Computed values

Calculations on Ca$_{3}$Cu in Cmcm, orthorhombic with r²SCAN+rVV10 yield an E_above_hull of 30 meV/atom, a cohesive energy per atom of 2.71 eV/atom and a mass per unit volume of 2.37 g/cm³.
Calculations on Th$_{2}$(CN$_{2}$)N$_{2}$ in I4/mmm, tetragonal with DFT-r2SCAN yield an E_above_hull of 150 meV/atom, a cohesive energy per atom of 6.84 eV/atom, a mass per unit volume of 7.66 g/cm³ and a formation enthalpy with spin-orbit coupling of -1.315 eV/atom.